Computed values

BaMoF6 (P-1), (01-1) surface, ending in F over F, F and BaMo, from the bulk band edges; HSE06; VBM depth below vacuum: 6.9 eV
As1 La1 Pt1 (110) surface (I4$_{1}$md), thickness t = 7.4 Å; WC; VBM depth below vacuum: 3.4 eV
Cd1 Cu2 Ge1 S2 Te2 (100) surface (C2); r²SCAN; VBM depth below vacuum: 4.9 eV
spinel Ni$_{2}$GeO$_{4}$ (100) surface; r2SCAN+U+rVV10; VBM depth below vacuum: 7.0 eV
Sr6HfO8 (Fm-3m), (210) surface, ending in O over 2 Sr (out of Sr4O2) and O, from the bulk band edges; HSE06; VBM depth below vacuum: 4.8 eV
PbFe2(AsO4)2(OH)2 (C2/m), (20-1) surface, ending in O over O, As, H and O, from the bulk band edges; HSE06; VBM depth below vacuum: 9.2 eV
Ca2 O7 Ta2 (110) surface (C2/m), terminated by O over O and Ca, from the bulk band edges; r²SCAN; VBM depth below vacuum: 7.5 eV
CdPo (F-43m), (110) surface; r2SCAN+rVV10; VBM depth below vacuum: 5.0 eV
K1 Se3 Si1 Tl1 (11-1) surface (C2/m); r²SCAN; VBM depth below vacuum: 4.8 eV
Pb2Bi2Se5 (P-3m1), (0001) surface; r2SCAN+rVV10; VBM depth below vacuum: 6.1 eV
ordered In$_{0.875}$Al$_{0.125}$As (110) surface (F-43m), terminated by In$_{3}$AlAs$_{4}$ over As, from the bulk band edges; HSE06; VBM depth below vacuum: 5.3 eV
Ag3 Al1 Ga2 Se6 (103) surface (I-4), terminated by 3 Se over GaAl$_{2}$, from the bulk band edges; r²SCAN; VBM depth below vacuum: 5.8 eV